{"formula": "orthorhombic La2Ag3Ga", "sg": "Pmm2", "xc": "DFT (r2SCAN)", "elastic modulus c11 [GPa]": 55.1, "elastic modulus c12 [GPa]": 47.5, "elastic modulus c13 [GPa]": 46.0, "elastic modulus c22 [GPa]": 121, "elastic modulus c23 [GPa]": 64.5, "elastic modulus c33 [GPa]": 116}
{"formula": "monoclinic Rb5Li6B11O22", "sg": "C2", "xc": "DFT (r2SCAN)", "elastic modulus c44 [GPa]": 29.4, "elastic modulus c55 [GPa]": 24.0, "elastic modulus c66 [GPa]": 27.6, "elastic modulus c15 [GPa]": 15.4, "elastic modulus c25 [GPa]": 3.5, "elastic modulus c35 [GPa]": 13.6}
{"formula": "orthorhombic CaNbO2N", "sg": "Pmc21", "xc": "DFT (r2SCAN)", "elastic modulus c11 [GPa]": 329, "elastic modulus c12 [GPa]": 94.0, "elastic modulus c13 [GPa]": 88.2, "elastic modulus c22 [GPa]": 260, "elastic modulus c23 [GPa]": 70.6, "elastic modulus c33 [GPa]": 225}
{"formula": "orthorhombic HfNbMo", "sg": "Amm2", "xc": "DFT (r2SCAN)", "real relative permittivity (n² − k²) at 633 nm": -4.1, "absorptive part ε2 of the complex permittivity for 633 nm light": 34}
{"formula": "Ru2ZrSn", "sg": "P4/mmm", "xc": "hybrid DFT (HSE06)", "calculated electronic band gap [eV]": 0.00}
{"formula": "orthorhombic Sc11Pd4Au9", "sg": "Cmmm", "xc": "DFT (r2SCAN)", "N(EF) with SOC [per eV per atom]": 0.62}
{"formula": "MgCo2Si", "sg": "P4/mmm", "xc": "DFT (r2SCAN)", "R(450 nm) [%]": 45, "R(550 nm) [%]": 55, "R(633 nm) [%]": 57, "R(650 nm) [%]": 57}
{"formula": "(310)-oriented cubic Ta3SiN4 surface", "sg": "Pm-3m", "case": "terminated by a half-occupied layer of Ta2N2 over TaSiN2", "xc": "DFT (r2SCAN)", "work function [eV]": 4.04}
{"formula": "molybdenum disilicide (001) (I4/mmm)/XeIF7(001) (I4/m) interface", "xc": "r2SCAN+rVV10", "remark": "this method failed a lab check: work of separation", "work of separation [J m-2]": 3.59}
{"formula": "cubic ordered Ga0.75Al0.25P", "sg": "P-43m", "case": "Al-site vacancy", "xc": "r2SCAN with HSE06 band edges", "(+/3+) CTL above the VBM [eV]": 0.54, "(+/3+) CTL below the CBM [eV]": 1.76, "(-/+) CTL above the VBM [eV]": 1.02, "(-/+) CTL below the CBM [eV]": 1.28, "(3-/2-) CTL above the VBM [eV]": 1.41, "(3-/2-) CTL below the CBM [eV]": 0.89}
{"formula": "KTlCl4", "sg": "I41/a", "case": "+4.5% biaxial strain in the (100) plane", "xc": "DFT-PBEsol", "strain energy Es [meV per atom]": 4.962, "mean in-plane stress (negative in compression) [GPa]": 0.595}
{"formula": "thortveitite-type Y2Si2O7", "xc": "DFT (r2SCAN)", "zz component of the Y electric-field-gradient tensor in its principal axis system [×10²¹ V/m²]": 9.59, "asymmetry parameter η of the Y EFG tensor": 0.54, "zz component of the Si electric-field-gradient tensor in its principal axis system [×10²¹ V/m²]": 2.11, "asymmetry parameter η of the Si EFG tensor": 0.35}
{"formula": "monoclinic Cs3Rb2ReO6", "sg": "C2/m", "xc": "DFT (r2SCAN)", "average QTAIM charge of Cs [e]": 0.83, "average QTAIM charge of Rb [e]": 0.84, "average QTAIM charge of Re [e]": 3.07, "average QTAIM charge of O [e]": -1.21}
{"formula": "LaMnS3", "sg": "Pnma", "xc": "DFT (r2SCAN)", "mean La Bader volume [Å³]": 19.9, "mean Mn Bader volume [Å³]": 10.3, "mean S Bader volume [Å³]": 23.8}
{"formula": "tetragonal CeRu2Si2", "sg": "I4/mmm", "xc": "DFT (LDA)", "bulk modulus K [GPa]": 170}
{"formula": "MgRh2Ga3", "sg": "Cmmm", "xc": "DFT (r2SCAN)", "zz component of the Mg electric-field-gradient tensor in its principal axis system [×10²¹ V/m²]": 3.73, "asymmetry parameter η of the Mg EFG tensor": 0.48, "size of the Mg NMR quadrupolar coupling CQ [MHz]": 18.0, "highest ν_NQR(Mg) [MHz]": 5.18, "zz component of the Rh electric-field-gradient tensor in its principal axis system [×10²¹ V/m²]": -4.90, "asymmetry parameter η of the Rh EFG tensor": 0.01}